{"formula": "Cs1 Sb1 Se2", "sg": "P21/c", "xc": "DFT-r2SCAN", "conventional cell volume [Å³]": 590.6, "number of formula units Z": 4, "volume per atom [Å³]": 36.91}
{"formula": "TaMn", "sg": "P4/nmm", "xc": "DFT-r2SCAN", "conventional cell volume [Å³]": 63.40, "number of atoms in the cell": 4}